Computed values

optB88-vdW predicts that rhombohedral LiYSe2 (R-3m, no. 166) has a conventional cell volume (hexagonal axes, Z = 3) of 278.6 Å³.